DFT results

| compound | space group | case | method | result |
|---|---|---|---|---|
| Ba₂S₆ScTa | R-3m, #166 | - | r2SCAN shifted to the HSE06 gap | long-wavelength index of refraction 2.90; ion-clamped dielectric constant 8.40; refractive index n (λ = 589 nm) 3.70; zero-frequency electronic birefringence Δn(0) 0.067; birefringence at a wavelength of 589 nm 0.072; absorption threshold for vertical transitions at α = 1 μm⁻¹ 1.42 eV |
| BaFe₂NSi₂ | I4/mmm, #139 | - | DFT (PBEsol) | total magnetic moment per atom 0.39 μ_B/atom |
| Tl2Sb2O(PO4)2 | Cm | - | DFT (r2SCAN) | mean atomic volume 18.3 A^3/atom |
| Hf2SnSb3 | P-4m2 | 121Sb Mössbauer spectrum | DFT (r2SCAN) | average isomer shift relative to InSb 0.45 mm/s |